Calculated properties

* MgIn (space group R-3m): DFT (r2SCAN) density of states at the Fermi energy 0.35 per eV per atom
* La5ZnGa2 (space group No. 140): DFT (r2SCAN) density of states at the Fermi energy 0.91 per eV per atom
* CoPt2 (space group No. 63): DFT (r2SCAN) density of states at the Fermi energy 0.71 per eV per atom
* Nd3Pd6Sb5 (space group No. 59): DFT (r2SCAN) density of states at the Fermi energy 0.42 per eV per atom
* CaSn2Bi2 (space group No. 166): r2SCAN+rVV10 density of states at the Fermi energy 0.067 per eV per atom
* InP2S6 (space group No. 146): r2SCAN+rVV10 density of states at the Fermi energy 0.57 per eV per atom
* Ca2MgCu4Si3 (space group No. 115): DFT (r2SCAN) density of states at the Fermi energy 0.38 per eV per atom
* LaMg7Ag5 (space group No. 44): DFT (r2SCAN) density of states at the Fermi energy 0.54 per eV per atom
* TiPt9In2 (space group No. 123): DFT (r2SCAN) density of states at the Fermi energy 0.58 per eV per atom
* La2Pt3Zn5 (space group No. 72): DFT (r2SCAN) density of states at the Fermi energy 0.43 per eV per atom
* La3AgAl2 (space group No. 123): DFT (r2SCAN) density of states at the Fermi energy 0.56 per eV per atom
* Y2CoNi2 (space group No. 71): DFT (r2SCAN) density of states at the Fermi energy 0.64 per eV per atom
* SmPd2Ge (space group No. 62): DFT (r2SCAN) density of states at the Fermi energy 0.38 per eV per atom
* Ti4GaSi (space group No. 124): DFT (r2SCAN) density of states at the Fermi energy 0.72 per eV per atom
* LaCo6Zn6 (space group No. 71): DFT (r2SCAN) density of states at the Fermi energy 0.36 per eV per atom
* NiCu5Au4 (space group P4/mmm): DFT (r2SCAN) density of states at the Fermi energy 0.31 per eV per atom
* Ag4F3 (space group No. 38): DFT (r2SCAN) density of states at the Fermi energy 0.24 per eV per atom
* ScZrZn2Ga2 (space group P-3m1): DFT (r2SCAN) density of states at the Fermi energy 0.39 per eV per atom
* LaCu9Zn2 (space group I41/amd): DFT (r2SCAN) density of states at the Fermi energy 0.45 per eV per atom
* LaY3Te4 (space group No. 65): r2SCAN+rVV10 density of states at the Fermi energy 0.59 per eV per atom
* Pd5Cu2Ga (space group No. 55): DFT (r2SCAN) density of states at the Fermi energy 0.25 per eV per atom
* Li2Ca3N6 (space group No. 51): DFT (r2SCAN) density of states at the Fermi energy 0.26 per eV per atom
* V2Si (space group Pnma): DFT (r2SCAN) density of states at the Fermi energy 0.51 per eV per atom
* Mg2TiPd9 (space group P4/mmm): DFT (r2SCAN) density of states at the Fermi energy 0.85 per eV per atom
* CoNb3S6 (space group P6322): DFT (r2SCAN) density of states at the Fermi energy 0.37 per eV per atom
* NbMnPt2 (space group No. 123): DFT (r2SCAN) density of states at the Fermi energy 0.27 per eV per atom
* Ta4NiRh (space group I422): DFT (r2SCAN) density of states at the Fermi energy 0.77 per eV per atom
* Mg2Pd6P (space group Immm): DFT (r2SCAN) density of states at the Fermi energy 0.44 per eV per atom
* RhIrZnGe (space group No. 216): DFT (r2SCAN) density of states at the Fermi energy 0.44 per eV per atom
* A-site-ordered perovskite YCu3Mn4O12: r2SCAN+U density of states at the Fermi energy 0.14 per eV per atom
* EuCu(CO3)2 (space group No. 15): r2SCAN+U density of states at the Fermi energy 0.69 per eV per atom
* LaFe3Al2 (space group No. 191): DFT (r2SCAN) density of states at the Fermi energy 0.47 per eV per atom